DFT results

Calculations on orthorhombic In2Y2La (Cmcm) with r2SCAN yield a reflectivity at 450 nm of 57 %, a reflectivity at 550 nm of 57 %, a reflectivity at 633 nm of 61 % and a reflectivity at 650 nm of 61 %.
With HSE06, we obtain for monoclinic ordered Ge0.25Si0.75 (C2/m) (at the lattice parameters of SnSi3) a computed minimum direct energy gap of 1.284 eV.
With rev-vdW-DF2, we obtain for trigonal ordered In0.75Ga0.25Se (P3m1) (uniaxial strain ∥ [11-20]: -2.4%, transverse dimensions constant) a CBM effective mass of 0.06 m_0.
With r2SCAN, we obtain for trigonal Cu2LaCaSi2 (P-3m1) a principal component of the electric field gradient at the silicon site of -0.65 ×10²¹ V/m² and an EFG asymmetry (Si) of 0.00.